Computed values

Crystal	Space group	Method	Result
Bi4B6O15	#15	r2SCAN meta-GGA	cell volume 1031 Å³; number of formula units Z 4; volume per atom 10.31 Å³
Mg2GaSbN4	#31	r2SCAN+rVV10	cell volume 204.0 Å³; number of atoms in the cell 16